1. cubic NiSeO (P2$_1$3, #198): PBEsol+DMFT electronic heat capacity coefficient γ 9.543 mJ/(mol K²)
2. tetragonal TiLi (P4/nmm, #129): PBEsol+DMFT electronic heat capacity coefficient γ 5.436 mJ/(mol K²)